Simulation summary

Formula	Symmetry	Method	Result
cubic Laves phase YIr₂	-	DFT (r2SCAN)	unit cell volume (24 atoms) 428.4 Å³; volume per atom 17.85 Å³
NbC	F-43m	SevenNet-l3i5 (machine-learned potential)	unit cell volume (8 atoms) 114.9 Å³; volume per atom 14.36 Å³
TiNi₂CuAl₂ intermetallic	Amm2	MACE-MPA-0 (machine-learned potential)	volume of the unit cell (Z = 2) 154.8 Å³
TiMo2Mn	F-43m	vdW-DF-C09	cell volume 225.8 Å³; number of formula units Z 4
M-carbon (C)	C2/m	LCBOP (force field)	cell volume (16 atoms) 95.55 Å³
FeInHf2O6	Ibca	r2SCAN+U	unit cell volume (Z = 8) 1045 Å³; volume per atom 13.06 Å³
Mg2ZrCo9	R-3m	DFT (r2SCAN)	volume of the conventional unit cell (hexagonal axes, Z = 3) 468.7 Å³; volume per atom 13.02 Å³
RbKSc₂S₄ (rubidium potassium scandium sulfide)	P6̄m2	DFT (r2SCAN)	volume of the conventional unit cell 189.3 Å³; number of atoms in the cell 8; volume per atom 23.66 Å³
Ti3MoGa2	P2/m	SevenNet-0 (machine-learned potential)	cell volume (6 atoms) 96.23 Å³; volume per atom 16.04 Å³
Ruddlesden-Popper Sr2TiO4	I4/mmm	MACE-MPA-0 (machine-learned potential)	unit-cell volume 196.0 Å³; number of formula units Z 2
ZnGa2	Fm-3m	rev-vdW-DF2	unit-cell volume 228.2 Å³; number of formula units Z 4
ZnO	F-43m	DFT (r2SCAN)	unit cell volume (Z = 4) 94.37 Å³
HgSn₂Se₃ (mercury tin selenide)	I4/mmm	DFT (r2SCAN)	conventional cell volume (12 atoms) 311.9 Å³
PdPb₂ intermetallic	I4/mcm	r2SCAN+D4	unit-cell volume 280.1 Å³; number of formula units Z 4
SrSbNO₂	Ima2	mBEEF	unit cell volume (Z = 4) 265.5 Å³
PtNi2Al3	Fmm2	EAM (force field)	unit-cell volume (Z = 4) 347.5 Å³